DFT results

| Formula | Symmetry | Theory | Isochoric heat capacity (50 K) [J/(mol K)] | Isochoric heat capacity (100 K) [J/(mol K)] | Isochoric heat capacity (200 K) [J/(mol K)] | Isochoric heat capacity (298 K) [J/(mol K)] | Isochoric heat capacity (600 K) [J/(mol K)] | Isochoric heat capacity (1000 K) [J/(mol K)] | experiment |
|---|---|---|---|---|---|---|---|---|---|
| Ag2 F4 Ni1 | Pbam, no. 55 | r2SCAN+U | 47.6 | 92.4 | 140.0 | 156.8 | 169.4 | 172.9 | - |
| Fe1 O11 P3 | C2/c, no. 15 | r2SCAN+U | 34 | 88 | 176 | 234 | 318 | 351 | - |
| Au1 F1 | Pnma, no. 62 | r2SCAN+rVV10 | 14.6 | 27.6 | 40.4 | 45.0 | 48.6 | 49.4 | - |
| Cu1 La1 S1 Se1 | P2_1/c, no. 14 | r²SCAN | 36.4 | 68.8 | 89.6 | 94.8 | 98.4 | 99.2 | - |
| ordered CdTe0.75S0.25 | Pmn2_1, no. 31 | r2SCAN+rVV10 | 24.4 | 38.2 | 46.2 | 48.2 | 49.4 | 49.8 | - |
| Co1 F6 Pt1 | P-31c, no. 163 | r2SCAN+U | 29.6 | 76.0 | 134.4 | 162.4 | 188.8 | 195.2 | - |
| CrPO4 | Imma | r2SCAN+U | 6.6 | 28.2 | 67.8 | 93.6 | 128.4 | 141.0 | - |
| Ag1 Cu1 Hg1 S4 Sn1 | I-4, no. 82 | r²SCAN | 74.4 | 124.0 | 170.4 | 185.6 | 196.0 | 198.4 | - |
| wurtz-stannite Li2CdGeO4 | - | r²SCAN | 23.2 | 55.2 | 112.8 | 147.2 | 183.2 | 193.6 | - |
| Ni2 Si2 Zr1 | I4/mmm, no. 139 | r²SCAN | 18.0 | 54.5 | 93.5 | 108.0 | 120.0 | 123.0 | - |
| PdIr2F9 | P321 | r²SCAN | 59 | 130 | 211 | 248 | 284 | 294 | - |
| Ag1 F5 Zn2 | Cmcm, no. 63 | r²SCAN | 46.4 | 100.0 | 156.0 | 176.8 | 193.6 | 197.6 | - |
| Ba2 Cu1 O8 P2 | C2/m, no. 12 | r²SCAN | 52 | 114 | 185 | 226 | 286 | 309 | - |
| In1 Sn1 Te3 | C2/m, no. 12 | r2SCAN+rVV10 | 75.0 | 107.0 | 119.5 | 122.5 | 124.0 | 124.5 | - |
| Ag2In2GeO6 | C2/m | r²SCAN | 52 | 100 | 175 | 217 | 257 | 268 | - |
| Bi1 Ga1 In2 S6 | P2_1/m, no. 11 | r2SCAN+rVV10 | 68 | 139 | 207 | 229 | 244 | 247 | - |
| PbC4NH5S2 | P-1, no. 2 | r2SCAN+rVV10 | 40 | 75 | 118 | 151 | 218 | 261 | - |
| Ba1 Pb5 S6 | C2/m, no. 12 | r2SCAN+rVV10 | 150 | 232 | 278 | 289 | 296 | 299 | - |
| Mg3 Mo1 N4 | Pmn2_1, no. 31 | r²SCAN | 11.2 | 44.0 | 104.0 | 140.0 | 180.0 | 192.0 | - |
| F6 Ir1 Ni1 | R-3, no. 148 | r2SCAN+U | 28.8 | 76.0 | 136.0 | 163.2 | 188.8 | 195.2 | - |
| Al2 Ca2 O7 Si1 | P2_1, no. 4 | r²SCAN | 26 | 80 | 158 | 204 | 265 | 286 | Al2 Ca2 O7 Si1 (gehlenite, P-421m): heat capacity = 204.6 J/(mol K) (296.23 K) |
| Cu(PF6)F | Imma | r²SCAN | 40.5 | 74.7 | 128.7 | 163.8 | 204.3 | 216.9 | - |
| F3 O2 Pd2 | C2/c, no. 15 | r²SCAN | 17.5 | 55.3 | 110.6 | 138.6 | 163.8 | 170.8 | - |
| Te2 W1 | R3m, no. 160 | r2SCAN+rVV10 | 25.8 | 51.9 | 67.5 | 71.4 | 74.1 | 74.4 | - |
| ThSe3 | P21/m | r2SCAN+rVV10 | 42.4 | 74.0 | 91.6 | 96.0 | 98.8 | 99.6 | - |
| Ag1 P2 S6 Sc1 | P-31c, no. 163 | r2SCAN+rVV10 | 58 | 119 | 185 | 213 | 239 | 245 | - |
| MgAl2TeO6 | C2/c | r²SCAN | 17 | 60 | 132 | 175 | 225 | 240 | - |
| Ba1 F1 | Fddd, no. 70 | r²SCAN | 20.6 | 36.0 | 45.6 | 47.8 | 49.4 | 49.6 | - |
| CaMnF6 | R-3 | r2SCAN+U | 35.2 | 76.8 | 133.6 | 160.8 | 188.0 | 195.2 | - |
| S3 Sn1 V1 | Pnma, no. 62 | r2SCAN+rVV10 | 31.5 | 68.5 | 103.5 | 114.5 | 122.0 | 123.5 | - |
| B1 Na3 S3 | C2/c, no. 15 | r²SCAN | 45.5 | 94.5 | 134.4 | 150.5 | 166.6 | 171.5 | - |
| F6 Na1 Rh1 Tl2 | Fm-3m, no. 225 | r²SCAN | 83 | 142 | 197 | 221 | 241 | 246 | - |